| crystal | symmetry | system | functional | bulk CBM minus lowest unoccupied surface-state energy [eV] | isotropic surface stress f (tensile positive) [N/m] |
|---|---|---|---|---|---|
| (0 1 0)-oriented MgCo₂P₂O₈ surface | P2₁/c | CoO (out of CoO₂) termination above PO, O (out of CoO₂) and O | r²SCAN+U | 2.11 | 0.0 |
| (1 0 0)-oriented Te₂SO₇ surface | Pmn2₁ | O termination above Te | r²SCAN+rVV10 | 0.53 | 0.5 |
| (0001)-oriented W₂AlInO₈ surface | P3̄m1 | a half layer of In termination above O | r²SCAN+U | 0.36 | 0.6 |
| FeB2O4 | P-1 | (010) surface, ending in O over B | r²SCAN+U | 0.19 | 0.4 |
| (0001)-oriented FeBa₃N₃ surface | P6₃/m | FeBa3N3 termination above FeBa3N3 | r2SCAN meta-GGA | 0.24 | 1.0 |
| (1 0 1̄)-oriented V₂Mg₂CuO₈ surface | P2₁/c | O termination above O and O | r2SCAN meta-GGA | 0.24 | 0.8 |
| (1 1 0)-oriented β-zinc tetraborate surface | - | BO termination above 3 O | r2SCAN meta-GGA | 1.23 | 1.2 |